With r2SCAN, we obtain for Al4CuPtSc2 in Amm2, No. 38 a Sc 3d electron count per atom (filled states) of 1.9, a barycentre of the filled part of the Sc 3d band referenced to the Fermi energy of -2.06 eV, a Pt 5d electron count per atom (filled states) of 9.0, a barycentre of the filled part of the Pt 5d band referenced to the Fermi energy of -4.54 eV, a Cu 3d electron count per atom (filled states) of 9.7 and a barycentre of the filled part of the Cu 3d band referenced to the Fermi energy of -4.00 eV.
Calculations on Ga4Sr3 in Immm, No. 71 with r2SCAN yield a bulk resistivity times mean free path along the axis where the product is largest of 45.4 ×10⁻¹⁶ Ω m².
With r2SCAN, we obtain for PdSrGeN in P4/nmm, No. 129 a mean imaginary dielectric constant ε₂ due to interband transitions at wavelengths of 800 to 2500 nm of 7.6.
With r2SCAN, we obtain for Hf3Ni2S6 in P31m, No. 157 a mean atomic volume of 18.1 Å³/atom.